We ran PBEsol on Mg₃CdTe₄ (No. 8) and found that its hole eff. mass (directional harmonic avg.) is 0.358 m_e, its polycrystalline shear modulus in the Voigt-Reuss-Hill approximation is 11.60 GPa, its E_VRH is 31.54 GPa, its highest Gamma-point phonon wavenumber of the calculated cell is 274.6 cm^-1, its mixing energy relative to CdTe and MgTe in the P63mc structure is 1.839 meV/atom and its Voigt-Reuss-Hill Poisson ratio ν_VRH is 0.360.